r2SCAN+rVV10 run on orthorhombic TaAgCs2Te4 [Fddd] finished: cell volume (64 atoms) = 2573 Å³
r2SCAN+rVV10 run on tetragonal Sc2Ge [P4/nmm] finished: unit cell volume = 122.6 Å³, number of formula units Z = 2
PET-MAD-S 1.6 (machine-learned potential) run on LaAu2Zn2 [I4/mmm] finished: unit cell volume (Z = 2) = 206.4 Å³
r2SCAN run on tetragonal Al5Mn2Y [I4/mmm] finished: unit cell volume = 265.6 Å³, number of atoms in the cell = 16
r2SCAN run on orthorhombic AlTaZrC [Imm2] finished: unit cell volume = 499.9 Å³, number of formula units Z = 8
SevenNet-l3i5 (machine-learned potential) run on tetragonal FeCu2GeSe4 [I-42m] finished: cell volume (16 atoms) = 355.3 Å³
PBEsol run on Pb6S2TeSe3 [Cm] finished: cell volume = 678.0 Å³, number of formula units Z = 2, volume per atom = 28.25 Å³
r2SCAN run on Ta7Ir6B8 [P6/m] finished: volume of the conventional unit cell (21 atoms) = 249.7 Å³, volume per atom = 11.89 Å³
PBEsol run on orthorhombic Al4CoPt2Ir [Cmmm] finished: cell volume V = 213.9 Å³, number of atoms in the cell = 16
HSEsol run on hexagonal CrTiB4 [P6/mmm] finished: unit cell volume = 92.35 Å³, number of formula units Z = 2
optB88-vdW run on tetragonal Ag2Cd2Ca [I4/mmm] finished: cell volume (10 atoms) = 238.0 Å³
SOGGA run on monoclinic Bi2S3 [P21/m] finished: unit cell volume = 276.5 Å³, number of formula units Z = 2
HSE06 run on ErScO2 [R-3m] finished: unit cell volume (hexagonal axes) = 201.8 Å³, number of atoms in the cell = 12, volume per atom = 16.82 Å³
r2SCAN+rVV10 run on monoclinic SnCs3Cl6 [P21/c] finished: conventional cell volume = 732.6 Å³, number of atoms in the cell = 20, volume per atom = 36.63 Å³
r2SCAN run on orthorhombic CuRhTi6 [Cmmm] finished: volume of the conventional unit cell = 252.7 Å³, number of formula units Z = 2
LDA run on tetragonal AlNi6Si [P4/mmm] finished: unit cell volume (8 atoms) = 82.57 Å³
r2SCAN run on tetragonal AuCrHfSi2 [I-4m2] finished: unit cell volume = 161.1 Å³, number of formula units Z = 2
PBEsol run on tetragonal TaO2 [I41/a] finished: unit cell volume (48 atoms) = 552.5 Å³
r2SCAN+rVV10 run on trigonal SnTaSe4 [P-3m1] finished: unit-cell volume (Z = 1) = 145.1 Å³
MACE-MPA-0+D3(BJ) (machine-learned potential) run on monoclinic LuS2 [C2/m] finished: volume of the unit cell (12 atoms) = 253.6 Å³
r2SCAN+rVV10 run on clinopyroxene MgGeO3 [C2/c] finished: unit cell volume (40 atoms) = 430.4 Å³
SevenNet-0 (machine-learned potential) run on 19H-SiC [P3m1] finished: unit cell volume = 398.8 Å³, number of formula units Z = 19
r2SCAN run on K2VOF5 [Cm] finished: unit cell volume (Z = 2) = 295.7 Å³
SevenNet-0+D3(BJ) (machine-learned potential) run on monoclinic C6ClI2N3O6 [C2] finished: volume of the unit cell (Z = 2) = 691.2 Å³, volume per atom = 19.20 Å³